{"formula": "luzonite-type InGa3P4", "case": "substitutional Er on the In site, growth conditions giving the lowest defect formation energy", "xc": "r²SCAN with HSE06 band edges", "defect formation energy of the +1 charge state for E_F at the valence band edge [eV]": 2.73, "defect formation energy of the 0 charge state for E_F at the valence band edge [eV]": 2.16, "defect formation energy of the -1 charge state for E_F at the valence band edge [eV]": 4.68}
{"formula": "CuGaTeS", "sg": "Cc", "case": "Te vacancy, in the growth that favours it most", "xc": "r²SCAN with HSE06 band edges", "remark": "further charges may be stable", "defect formation energy of the -4 charge state for E_F at the valence band edge [eV]": 7.57}
{"formula": "orthorhombic Ba2YGaTe5", "sg": "Cmc21", "case": "La-on-Ba substitution (La_{Ba}), 4a site (0, 0.13, 0.36), most favorable growth conditions for the defect", "xc": "r²SCAN+rVV10 with HSE06 band edges", "defect formation energy of the +1 charge state for E_F at the valence band edge [eV]": -0.80, "defect formation energy of the 0 charge state for E_F at the valence band edge [eV]": 0.27}
{"formula": "1T-TiS2", "case": "interstitial Li atom (Li_{i}), at the allowed chemical potentials that minimize its formation energy", "xc": "r²SCAN+rVV10 with HSE06 band edges", "defect formation energy of the +1 charge state for E_F at the valence band edge [eV]": -0.51, "defect formation energy of the 0 charge state for E_F at the valence band edge [eV]": 0.11}
{"formula": "monoclinic Bi3In5S12", "sg": "C2/m", "case": "Mn-on-In substitution (Mn_{In}), Wyckoff 4i, x = 0.4, y = 0, z = 0.01, growth conditions giving the defect its lowest formation energy", "xc": "r²SCAN with HSE06 band edges", "defect formation energy of the +5 charge state for E_F at the valence band edge [eV]": -3.69, "defect formation energy of the +4 charge state for E_F at the valence band edge [eV]": -2.86, "defect formation energy of the +3 charge state for E_F at the valence band edge [eV]": -1.92}
{"formula": "tetragonal Cu4SiP8", "sg": "I41/a", "case": "Ge-on-P substitution (Ge_{P}), at (0.15, 0.48, 0.1), Wyckoff 16f, defect E_form minimized over allowed chemical potentials", "xc": "r²SCAN with HSE06 band edges", "defect formation energy of the 0 charge state for E_F at the valence band edge [eV]": 1.22, "defect formation energy of the -1 charge state for E_F at the valence band edge [eV]": 1.38}
{"formula": "tetragonal SrS2", "sg": "I4/mcm", "case": "N-on-S substitution (N_{S}), at the allowed chemical potentials that minimize its formation energy", "xc": "r²SCAN with HSE06 band edges", "defect formation energy of the +1 charge state for E_F at the valence band edge [eV]": 3.64, "defect formation energy of the 0 charge state for E_F at the valence band edge [eV]": 4.08, "defect formation energy of the -1 charge state for E_F at the valence band edge [eV]": 5.13}
{"formula": "Na2Sb4O7", "sg": "C2/c", "case": "N on O's site, site 8f at 0.21 0.32 0.04, in the growth that favours it most", "xc": "r²SCAN with HSE06 band edges", "remark": "further charges may be stable", "defect formation energy of the +2 charge state for E_F at the valence band edge [eV]": 1.49, "defect formation energy of the +1 charge state for E_F at the valence band edge [eV]": 2.16, "defect formation energy of the 0 charge state for E_F at the valence band edge [eV]": 2.88, "defect formation energy of the -1 charge state for E_F at the valence band edge [eV]": 4.30}
{"formula": "monoclinic CsSbPo2", "sg": "P21/c", "case": "Sr-on-Cs substitution (Sr_{Cs}), at the allowed chemical potentials that minimize its formation energy", "xc": "r²SCAN+rVV10 with HSE06 band edges", "defect formation energy of the +1 charge state for E_F at the valence band edge [eV]": 0.24, "defect formation energy of the 0 charge state for E_F at the valence band edge [eV]": 0.98, "defect formation energy of the -1 charge state for E_F at the valence band edge [eV]": 1.95}
{"formula": "hexagonal Ba3(BO3)P", "sg": "P63/mmc", "case": "K-on-Ba substitution (K_{Ba}), 4f (1/3, 2/3, z) with z = 0.6, growth limit where the defect's ΔH_f is lowest", "xc": "r²SCAN with HSE06 band edges", "remark": "further charges may be stable", "defect formation energy of the 0 charge state for E_F at the valence band edge [eV]": 0.78, "defect formation energy of the -1 charge state for E_F at the valence band edge [eV]": 1.01}
{"formula": "tetragonal CaGa2Se4", "sg": "I422", "case": "Ga-on-Ca antisite defect (Ga_{Ca}), at the allowed chemical potentials that minimize its formation energy", "xc": "r²SCAN+rVV10 with HSE06 band edges", "defect formation energy of the +1 charge state for E_F at the valence band edge [eV]": 0.58, "defect formation energy of the 0 charge state for E_F at the valence band edge [eV]": 1.43, "defect formation energy of the -1 charge state for E_F at the valence band edge [eV]": 2.38, "defect formation energy of the -2 charge state for E_F at the valence band edge [eV]": 5.75}
{"formula": "MgAl2TiO6", "sg": "R3", "case": "Si on Al's site, site 3a at 0 0 0.21, in the growth that favours it most", "xc": "r²SCAN with HSE06 band edges", "defect formation energy of the +1 charge state for E_F at the valence band edge [eV]": -2.95, "defect formation energy of the 0 charge state for E_F at the valence band edge [eV]": 1.44}
{"formula": "Cd4TeSe3", "sg": "P-43m", "case": "Ho on Cd's site, in the growth that favours it most", "xc": "r²SCAN+rVV10 with HSE06 band edges", "remark": "further charges may be stable", "defect formation energy of the +1 charge state for E_F at the valence band edge [eV]": -0.11, "defect formation energy of the 0 charge state for E_F at the valence band edge [eV]": 1.27}
{"formula": "monoclinic Ga7BN8", "sg": "Cm", "case": "N-on-Ga antisite defect (N_{Ga}), Wyckoff site 4b, x = 0.27, y = 0.25, z = 0.51, growth conditions minimizing the defect formation energy", "xc": "r²SCAN with HSE06 band edges", "remark": "further charges may be stable", "defect formation energy of the 0 charge state for E_F at the valence band edge [eV]": 7.93}
{"formula": "cubic ordered In0.875Al0.125P", "sg": "F-43m", "case": "missing In atom (v_{In}), 4a site (0, 0, 0), most favorable growth conditions for the defect", "xc": "r²SCAN+rVV10 with HSE06 band edges", "remark": "further charges may be stable", "defect formation energy of the +1 charge state for E_F at the valence band edge [eV]": 1.36, "defect formation energy of the 0 charge state for E_F at the valence band edge [eV]": 2.74, "defect formation energy of the -1 charge state for E_F at the valence band edge [eV]": 4.03, "defect formation energy of the -2 charge state for E_F at the valence band edge [eV]": 5.78, "defect formation energy of the -3 charge state for E_F at the valence band edge [eV]": 6.23}
{"formula": "orthorhombic BaCaMgSbP", "sg": "Cmc21", "case": "interstitial H atom (H_{i}), at the allowed chemical potentials that minimize its formation energy", "xc": "r²SCAN+rVV10 with HSE06 band edges", "defect formation energy of the +1 charge state for E_F at the valence band edge [eV]": 0.45, "defect formation energy of the -1 charge state for E_F at the valence band edge [eV]": 1.60}